Computed values

K2NiF4-type ZrBa2S4 by PBE -> unit-cell volume (14 atoms) 394.1 Å³